Sc6Be16Si7 [Fm-3m] was studied in r²SCAN, where its E_f equals -0.15 eV atom⁻¹.
Within PET-MAD-S 1.6 (machine-learned potential), SrAl2Si2 [P-3m1] is found to have an E_f of -0.36 eV atom⁻¹.
Within r²SCAN+U, A-site-ordered perovskite DyCu₃Fe₄O₁₂ is found to have an E_f of -1.62 eV atom⁻¹.
Within optB86b-vdW, Ba3O(OH)4 [P-3m1] is found to have an E_f of -1.98 eV atom⁻¹.
Mg2SbO3(OH)3 [Cm] was studied in r²SCAN+rVV10, where its E_f equals -1.93 eV atom⁻¹.
Within r²SCAN, Ag₂BaSiSe₄ [I222] is found to have an E_f of -0.93 eV atom⁻¹.
Ta₃AlC₂ MAX phase was studied in r²SCAN, where its E_f equals -0.65 eV atom⁻¹.
NaTl-type LiZn was studied in GGA-PBE, where its E_f equals -0.21 eV atom⁻¹.